Crystal; Space group; Method; Strain ε of the layer when freed from the bulk [%]; Basal spacing of the crystal [Å]; Shortest distance between atoms in adjacent layers [Å]
triclinic BaTa₄S₈; P1̄; r²SCAN+rVV10; 0.0; 13.77; 3.50